First-principles data

Task: estimate the PET-MAD-S 1.6 (machine-learned potential) result for ScAlN2 in Pmc21 (remark: doubtful: it relaxed to a cell whose proportions differ from the given one's by over 8%).
Answer: cell volume V 97.72 Å³ and number of formula units Z 2

Task: estimate the r²SCAN result for FeB-type YNi in Pnma.
Answer: cell volume V 160.4 Å³ and number of formula units Z 4

Q: What does GGA-PBEsol give for Nb2V3Ru in Cmmm?
A: The cell volume V is 173.7 Å³ and the number of atoms in the cell is 12.

Q: What does r²SCAN give for TiNbMo in I4mm?
A: The cell volume V (6 atoms) is 100.2 Å³.

Task: estimate the rVV10 result for GeBi4Te7 in P-3m1.
Answer: cell volume V (Z = 1) 417.3 Å³ and volume per atom 34.77 Å³

Q: What does SG4 give for PbSn2HgTe4 in Pmmm?
A: The cell volume V (Z = 1) is 241.7 Å³.

Q: What does PET-OMat-S (machine-learned potential) give for W4Nb in I4/mmm?
A: The cell volume V (Z = 2) is 165.4 Å³ and the volume per atom is 16.54 Å³.

Q: What does r²SCAN+D3(BJ) give for Ti3SnO8 in Immm?
A: The cell volume V is 258.1 Å³, the number of formula units Z is 2 and the volume per atom is 10.76 Å³.